We ran DFT-HSE06 on NaCu3TiSe4 (P-43m) and found that its cell volume is 206.2 Å³ and its number of atoms in the cell is 9.